DFT results

r²SCAN+rVV10 run on InI (space group #221), no spin finished: density ρ = 5.57 g/cm³, cohesion energy = 2.51 eV/atom [experiment: InI (Cmcm): density = 5310 kg/m³, cohesive energy = 2.35 eV per atom]
DFT (r2SCAN) run on Cs2RbBiF6 (space group #225) finished: density ρ = 4.73 g/cm³, E_compound − E_competing phases = 19 meV atom⁻¹, cohesion energy = 3.77 eV/atom
DFT (r2SCAN) run on ZrMnP (space group #62) finished: formation energy from the elements = -1.10 eV/atom
derived from VASP (r²SCAN) and from harmonic phonons (PBEsol) run on HoTaB4 (space group #191) finished: harmonic volumetric lattice heat capacity C_V/V at 298 K (PBEsol) = 2.64 MJ/(m³·K)
DFT (r2SCAN) run on HfTaCAs (space group P-3m1) finished: calculated VBM–CBM gap = 0.00 eV
r²SCAN+U+rVV10 run on Cs2NaMnCl6 (space group #123) finished: formation energy from the elements = -1.91 eV/atom
DFT-PBE run on LaCuZnSbP (space group P3m1) finished: volume = 22.7 Å3/atom
phonons alone in PBEsol, at 300 K run on LiIr2Ge (space group #225) finished: electron mean free path at 300 K = 35.9 nm